| compound | symmetry | theory | remark | result |
|---|---|---|---|---|
| tetragonal MgCd₂Se₃ | I4̄m2, No. 119 | PET-OMat-S+D3(BJ) (machine-learned potential) | - | cell volume V (12 atoms) 332.4 Å³; volume per atom 27.70 Å³ |
| tetragonal CuN₃ | I4₁/amd, No. 141 | r²SCAN+rVV10 | - | unit cell volume 364.2 Å³; number of formula units Z 8 |
| cubic Ni₂PtFe | Fm3̄m, No. 225 | r²SCAN+rVV10 | doubtful: a missing or small moment may come from starting with too little spin, or none | unit cell volume 186.0 Å³; number of atoms in the cell 16; volume per atom 11.63 Å³ |
| β-SiC | - | PET-MAD-S 1.6 (machine-learned potential) | - | unit-cell volume 82.78 Å³; number of formula units Z 4; volume per atom 10.35 Å³ |
| tetragonal PtNi₂Co | P4/mmm, No. 123 | DFT (r2SCAN) | - | unit cell volume 48.04 Å³; number of atoms in the cell 4 |
| tetragonal AlLaGe | I4₁md, No. 109 | DFT-LDA | - | cell volume V 269.0 Å³; number of atoms in the cell 12 |
| tetragonal HfO₂ | - | DFT (PBE) | - | cell volume V 67.34 Å³; number of atoms in the cell 6; volume per atom 11.22 Å³ |
| cubic Cs₃TeO₄Cl | P4̄3m, No. 215 | r²SCAN+rVV10 | - | volume of the conventional unit cell 264.5 Å³; number of formula units Z 1 |
| orthorhombic Li₂O₂ | Pbca, No. 61 | DFT (r2SCAN) | - | unit-cell volume (Z = 4) 137.8 Å³ |
| monoclinic GdNO₅H₂ | P2₁, No. 4 | RPBE | it relaxed far from the starting structure | unit-cell volume (Z = 2) 212.9 Å³; volume per atom 11.83 Å³ |
| Ag3AuS2 | Ibam | PET-OMAD-S (machine-learned potential) | doubtful: it relaxed to a cell whose proportions differ from the given one's by over 8% | cell volume V 444.2 Å³; number of formula units Z 4; volume per atom 18.51 Å³ |
| monoclinic AlInS₃ | Cc, No. 9 | PET-OMAD-S (machine-learned potential) | - | volume of the unit cell (20 atoms) 475.0 Å³ |
| HfPdAg | I4mm | DFT (PBEsol) | - | volume of the conventional unit cell (Z = 2) 102.6 Å³; volume per atom 17.10 Å³ |
| C12H7Br2N | P21 | r²SCAN+rVV10 | - | unit-cell volume 498.5 Å³; number of formula units Z 2 |
| hexagonal Pd2Ge | P-62m | HSEsol | - | volume of the unit cell (9 atoms) 130.3 Å³ |
| Cu2TiSe3 | C2/m | hybrid DFT (HSE06) | - | cell volume V 472.6 Å³; number of formula units Z 4 |
| rhombohedral InPd₂Sr | R3̄m, No. 166 | DFT (r2SCAN) | - | unit-cell volume (hexagonal axes, Z = 3) 287.8 Å³ |
| monoclinic K₂H₂Te | C2/c, No. 15 | DFT (r2SCAN) | - | unit cell volume 550.1 Å³; number of formula units Z 4 |
| cubic In₃Sb | Pm3̄m, No. 221 | PET-OMat-S (machine-learned potential) | - | cell volume V (4 atoms) 114.3 Å³ |
| tetragonal Cd₂Ni₈LuY | P4̄m2, No. 115 | MACE-MPA-0 (machine-learned potential) | - | unit cell volume 172.7 Å³; number of formula units Z 1 |
| triclinic ReCsF₆ | P1̄, No. 2 | r²SCAN+rVV10 | - | volume of the conventional unit cell (8 atoms) 134.9 Å³ |
| trigonal PdK₂C₂ | P3̄m1, No. 164 | DFT (r2SCAN) | - | cell volume V (5 atoms) 119.1 Å³; volume per atom 23.82 Å³ |
| MgFePd6 | P4/mmm | PET-OMat-S (machine-learned potential) | - | volume of the conventional unit cell (Z = 1) 121.0 Å³; volume per atom 15.12 Å³ |
| Cd2Hg3SeTe4 | C2 | Stillinger-Weber (force field) | - | unit-cell volume 650.9 Å³; number of formula units Z 2; volume per atom 32.55 Å³ |
| ZrFeCo4 | F-43m | DFT (r2SCAN) | - | cell volume 305.8 Å³; number of atoms in the cell 24 |
| orthorhombic Rh₅Ta₃ | Cmmm, No. 65 | TM | - | unit cell volume 242.2 Å³; number of atoms in the cell 16 |
| matlockite-type SrFCl | P4/nmm, No. 129 | SevenNet-l3i5 (machine-learned potential) | - | unit cell volume (6 atoms) 122.7 Å³; volume per atom 20.45 Å³ |
| hexagonal Pu₂Y | P6/mmm, No. 191 | DFT (r2SCAN) | - | volume of the conventional unit cell 87.93 Å³; number of atoms in the cell 3; volume per atom 29.31 Å³ |
| orthorhombic IrZrAs | Pnma, No. 62 | r²SCAN+rVV10 | - | cell volume V (12 atoms) 197.9 Å³; volume per atom 16.49 Å³ |
| rhombohedral GaIn₆P₂Sb₅ | R3m, No. 160 | DFT (r2SCAN) | - | unit-cell volume (hexagonal axes) 1328 Å³; number of formula units Z 3 |
| orthorhombic Rh₃Nd₂Ge₅ | Ibam, No. 72 | DFT (r2SCAN) | - | conventional cell volume (Z = 4) 733.6 Å³ |
| tetragonal Os₂Mg₂P | P4/mbm, No. 127 | PET-OMat-S (machine-learned potential) | - | unit cell volume 163.9 Å³; number of atoms in the cell 10; volume per atom 16.39 Å³ |